Crystal & Symmetry & Method & Unit-cell volume (Z = 2) [Å³] & Volume per atom [Å³] \\
\hline
Ag3 Ga2 Sc4 & C2/m, No. 12 & DFT (r2SCAN) & 345.4 & 19.19 \\